Calculated properties

SrMg$_{3}$Sn$_{2}$ (space group C2/m, No. 12); r²SCAN; average Sr Bader charge 1.41 e; average Mg Bader charge 1.29 e; average Sn Bader charge -2.63 e